We ran r2SCAN meta-GGA on CaZn4Si3 (space group #123) and found that its enthalpy of formation is -0.2 eV per atom.
We ran DFT-LDA on CsBiTe2 (space group #166) (remark: doubtful) and found that its orientationally averaged effective hole mass (harmonic average) is 0.502 mₑ.
When Ca2Ir2InAl3 (space group #8) is calculated with r2SCAN meta-GGA, the C11 is 83.8 GPa, the C12 is 26.9 GPa, the C13 is 34.8 GPa, the C22 is 135 GPa, the C23 is 71.3 GPa and the C33 is 118 GPa.
We ran DD-RSH-CAM on the Vac_{Se} defect in Cu6TaNbSe8 (space group #216) (site 16e at 0.62 0.62 0.62) and found that its (0/1+) level relative to the valence band maximum is 1.05 eV, its (0/1+) level's depth below the conduction band minimum is 1.68 eV, its (1−/0) level relative to the valence band maximum is 2.61 eV and its (1−/0) level's depth below the conduction band minimum is 0.13 eV.
When a-(La2O3)0.29(TeO2)0.71 is calculated with r²SCAN+rVV10 (remark: a learned potential made the glass), the mass density ρm is 5.63 g/cc.
We ran r2SCAN meta-GGA on Ba2Cu2CoO2S2 (space group #139) and found that its bulk modulus B0 is 85 GPa.
We ran r²SCAN+U+rVV10 on MnH10C8O12 (space group #2) and found that its exfoliation energy normalised by in-plane area is 29.6 meV Å⁻², its exfoliation energy per atom is 92 meV/atom, its E_exf (unrelaxed layer) is 39.6 meV Å⁻² and its single-layer ionisation potential is 5.27 eV.
We ran r2SCAN meta-GGA on BaCu2ZrS4 (space group I222) and found that its calculated Eg^dir is 1.59 eV.
When ThHTeI (space group R3m) is calculated with r²SCAN+rVV10, the root mean square atomic displacement (I, ∥ c, 298 K) is 0.107 Å and the root-mean-square displacement of iodine perpendicular to the c axis at 298 K is 0.111 Å.
We ran r2SCAN meta-GGA on Y5ScMg4 (space group #123) and found that its shortest Y–Mg bond length is 3.29 Å and its shortest Y–Sc bond length is 3.38 Å.
When Fe2Co3Ge (space group #164) is calculated with r2SCAN meta-GGA, the electric field gradient Vzz at Fe is 0.27 ×10²¹ V/m², the electric field gradient asymmetry η at the iron nucleus is 0.00, the electric field gradient Vzz at Ge is 0.51 ×10²¹ V/m², the electric field gradient asymmetry η at the germanium nucleus is 0.00, the Ge quadrupolar coupling magnitude is 2.42 MHz and the maximum germanium nuclear quadrupole resonance (NQR) frequency is 0.404 MHz.
When LaNi3ZnAl (space group P2/m) is calculated with r2SCAN meta-GGA, the per-atom electron population of the occupied Zn(3d) states is 9.9, the centre of gravity of the occupied Zn 3d states with respect to the Fermi energy is -7.50 eV, the per-atom electron population of the occupied Al(3p) states is 2.6 and the centre of gravity of the occupied Al 3p states with respect to the Fermi energy is -3.39 eV.
When CdAuF5 (space group P-1) (-2.25% biaxial strain in the (001) plane, other dimensions held) is calculated with HSE06 hybrid DFT, the calculated direct gap Eg,dir is 4.529 eV and the orientationally averaged effective hole mass (harmonic average) is 1.882 mₑ.
When Na2ZnSnSe4 (space group #121) (I-42m order with 33% unlike pairs) is calculated with GGA-PBEsol, the relative energy taking the I-42m atomic ordering with 100% unlike-species pairs as zero is 47.43 meV/atom.
We ran r2SCAN meta-GGA on the Vac_{S} (q = 0) defect in Sc2SiS (space group #63) (S-rich) and found that its E_form is 4.5 eV.
When Li4HI5 (space group #8) is calculated with r²SCAN shifted to the HSE06 gap+SOC, the n(0) is 1.81, the electronic dielectric constant is 3.29, the refractive index at a wavelength of 589 nm is 1.86, the long-wavelength Δn is 0.077, the birefringence at a wavelength of 589 nm is 0.095 and the Abbe's number is 24.
We ran r²SCAN+U on LiMnP4O12 (space group #1) and found that its hole effective mass along a direction 2° from [1−10] is 9.8 mₑ and its hole effective mass along a direction 15° from [110] is 47 mₑ.
When Pt3AuBi8 (space group R-3) is calculated with r²SCAN+rVV10, the DOS at EF is 0.34 per eV per atom.
When Heusler Ni2MnGe (space group #225) is calculated with r²SCAN+SOC, the μ₀M_spin is 1.06 T.
We ran r2SCAN meta-GGA on AgScW2O8 (space group #15) and found that its C46 is -19.2 GPa.
We ran r²SCAN+rVV10 on PbUSn2S6 (space group R3) and found that its density-of-states mass of conduction electrons is 28 mₑ, its effective conduction band density of states (300 K) is 3.7e+21 cm^-3, its energy of the next conduction band above the lowest one is 0.13 eV, its effective hole mass is 2.0 mₑ, its m*_DOS,h is 1.9 mₑ and its valence band effective density of states Nv at 300 K is 6.8e+19 cm^-3.
When Sr6P2NBr3 (space group #12) is calculated with r²SCAN+rVV10 shifted to the HSE06 gap, the n(0) is 2.22, the electronic dielectric constant is 4.93, the refractive index at a wavelength of 589 nm is 2.43, the long-wavelength Δn is 0.024, the birefringence at a wavelength of 589 nm is 0.071 and the direct absorption onset at α = 1 μm⁻¹ is 2.52 eV.
When a Rb2O(111)/trigonal GeO2(10-10) heterostructure is calculated with r²SCAN+rVV10 with HSE06 band edges, the ΔEv (Rb2O relative to GeO2) is 2.49 eV and the ΔEc (Rb2O relative to GeO2) is -0.19 eV.
When barium hexafluorophosphate (space group #115) is calculated with r²SCAN and r²SCAN+rVV10, the static εr is 4.